Computed values

Within r2SCAN, tetragonal Ba<sub>3</sub>SrZn<sub>4</sub> (space group No. 123) is found to have an elastic shear modulus of 16.5 GPa, a tensile modulus of 40.3 GPa, a transverse contraction ratio of 0.22, a ρ of 4.84 g/cc, a bulk modulus (K) of 24.2 GPa and an A^U of 0.13. monoclinic Fr<sub>2</sub>Np<sub>2</sub>O<sub>7</sub> (space group No. 12) was studied in r2SCAN+U, where its E<sub>f</sub> equals -2.74 eV per atom. Within r2SCAN, orthorhombic Eu<sub>2</sub>Ge (space group No. 62) is found to have a ρλ along the worst axis of 234 ×10⁻¹⁶ Ω m² and a current spin polarisation P of 100 %. Within r2SCAN, monoclinic Cd<sub>2</sub>MgO<sub>7</sub>Zn<sub>4</sub> (space group No. 8) (+1% biaxial strain in the (001) plane, other dimensions held) is found to have a wavenumber of the lowest-lying optical phonon at the Brillouin zone centre (negative if imaginary) of 49.09 cm-1.